Bi$_2$Tl$_2$Ca (space group Cmcm)
functional: PET-MAD-S 1.6 (machine-learned potential)
remark: doubtful: it relaxed to a cell whose proportions differ from the given one's by over 8%
cell volume V: 628.6 Å³
number of formula units Z: 4

Li2YScSe4 (space group P2/m)
functional: DFT-r2SCAN
unit cell volume (8 atoms): 175.5 Å³

InCu$_3$Au$_2$ (space group P$\bar{6}$2m)
functional: DFT-r2SCAN
conventional cell volume: 91.99 Å³
number of atoms in the cell: 6

SnAl$_2$ (space group Fm$\bar{3}$m)
functional: r2SCAN+D3(BJ)-ATM
unit cell volume: 288.7 Å³
number of atoms in the cell: 12